compound  space group  case  method  median group velocity of heat-carrying phonons along the direction of lowest thermal conductivity [km s⁻¹]  median phonon scattering time for heat-carrying modes in the direction of poorest heat conduction [ps]
CsNaTiO₃  Cmcm, #63  T = 600 K  DFT-r2SCAN  1.8  5.9